DFT results

Calculations on InCrHf2 [P4/mmm] with HSE03+SOC yield a unit cell volume of 76.40 Å³ and a number of atoms in the cell of 4.
Calculations on In2B2As3Sb [Cm] with DFT-PBEsol yield a unit cell volume of 335.2 Å³ and a number of atoms in the cell of 16.
With DFT (r2SCAN), we obtain for FeMn2B4 [Immm] a unit cell volume of 114.5 Å³ and a number of atoms in the cell of 14.
Calculations on VPd [Pmma] with hybrid DFT (HSE06) yield a unit cell volume of 55.14 Å³, a number of atoms in the cell of 4 and a volume per atom of 13.78 Å³.
Calculations on Au3W8Ti4 [I4mm] with DFT (r2SCAN) yield a unit cell volume of 483.9 Å³ and a number of formula units Z of 2.
With DFT (r2SCAN), we obtain for RuCr8 [I4/mmm] a unit cell volume (18 atoms) of 207.9 Å³.
Calculations on TiBaOF4 [Pc] with r²SCANh yield a unit cell volume of 194.7 Å³ and a number of formula units Z of 2.
Calculations on MoW2NbSe8 [Pmm2] with rev-vdW-DF2 yield a unit cell volume (Z = 1) of 250.3 Å³.
With PBE+U, we obtain for FeScF5 [Cmcm] a unit cell volume (Z = 4) of 415.8 Å³.
With DFT (r2SCAN), we obtain for La7Se10 [I-4] a unit cell volume (136 atoms) of 3789 Å³.
With r²SCAN+rVV10, we obtain for KInS2 [P63/mmc] a unit cell volume (8 atoms) of 189.0 Å³.
Calculations on NaSc4B4O2N [P-3m1] with DFT (r2SCAN) yield a unit cell volume of 259.2 Å³ and a number of formula units Z of 2.
With r²SCAN+rVV10, we obtain for Ba3Po2Se [P-3m1] a unit cell volume (Z = 1) of 253.2 Å³.
Calculations on Zn2PCl [I-42d] with HSEsol yield a unit cell volume of 344.6 Å³, a number of formula units Z of 4 and a volume per atom of 21.54 Å³.
With DFT (r2SCAN), we obtain for Cu4Ag3Ni [P2/m] a unit cell volume (Z = 1) of 108.2 Å³.
Calculations on SnSi2Ge2 [Cm] with DFT-PBEsol yield a unit cell volume of 472.9 Å³ and a number of formula units Z of 4.
With DFT-PBEsol, we obtain for Al2GaYN4 [C2/m] a unit cell volume of 162.5 Å³, a number of atoms in the cell of 16 and a volume per atom of 10.16 Å³.
Calculations on Lu2O3 [Ia-3] with PET-MAD-S 1.6 (machine-learned potential) yield a unit cell volume (Z = 16) of 1104 Å³.
With r²SCAN+rVV10, we obtain for VOSe [C2/m] a unit cell volume (12 atoms) of 188.8 Å³.
Calculations on Mn3DyP3 [Pnma] with DFT-PBE yield a unit cell volume (Z = 4) of 447.2 Å³.
With MACE-MPA-0 (machine-learned potential), we obtain for Ti5Ge3Se [P63/mcm] a unit cell volume (18 atoms) of 290.9 Å³ and a volume per atom of 16.16 Å³.
With DFT (r2SCAN), we obtain for AlZr4C2 [Cmcm] a unit cell volume (Z = 4) of 468.7 Å³ and a volume per atom of 16.74 Å³.
With r²SCAN+rVV10, we obtain for CuNb [Pmmn] a unit cell volume of 59.92 Å³ and a number of formula units Z of 2.
Calculations on GaHo2Si [P21/m] with DFT (r2SCAN) yield a unit cell volume of 177.8 Å³ and a number of atoms in the cell of 8.